DFT results

Within r2SCAN+U, CrO(PO4) [Pnma] is found to have a volume per atom of 12.0 Å^3/atom. Zn_Ga at the ErAs(001)/GaAs(001) interface with As termination (at a coverage of 1.56 × 10¹⁴ atoms cm⁻²) was studied in HSE (remark: the Fermi level reaches a band edge; a coarse k-mesh; an idealized interface; the same calculation in r2SCAN failed its lab check on Si and Ge), where its ΔSBH for electrons (doped − undoped) equals 0.01 eV. Within r²SCAN, Mg5CuZn [P4/mmm] is found to have a Cu 3d PDOS at EF (states/eV/Cu atom) of 0.040 and a Zn 3d PDOS at EF (states/eV/Zn atom) of 0.003. SrHo2S4 [Pnma] was studied in r²SCAN (remark: 4f levels left out), where its energy above the hull (EAH) equals 0.0 meV per atom and its density ρ equals 5.34 g/cm^3. Experimentally, it has a density of 5.37 g/cm³ (CaFe2O4 type, X-ray density). the lithium manganese tin selenide Li4MnSn2Se7 [Cc, no. 9] was studied in r2SCAN+rVV10, where its stiffness coefficient c44 equals 11.4 GPa, its stiffness coefficient c55 equals 17.9 GPa, its stiffness coefficient c66 equals 12.1 GPa, its stiffness coefficient c15 equals 2.3 GPa, its stiffness coefficient c25 equals -1.5 GPa and its stiffness coefficient c35 equals 0.1 GPa. the thallium neptunium tin sulfide Tl2NpSnS4 [P2/m, no. 10] was studied in r2SCAN+rVV10, where its absolute value of the spin moment μS at the Np site (SOC included) equals 2.83 μB. the iron nickel hydride Fe3NiH [Pm-3m, no. 221] was studied in r²SCAN, where its net magnetic moment μ equals 1.74 μ_B/atom. Within r²SCAN, the nickel iridium fluoride NiIrF6 [R-3, no. 148] is found to have a maximum magnetic moment on an individual atom of 1.73 μB, a saturation magnetic polarisation Js of 0.36 T and a magnetic energy difference ΔE = E_other − EFM (lowest-energy other order) of 7 meV per magnetic atom.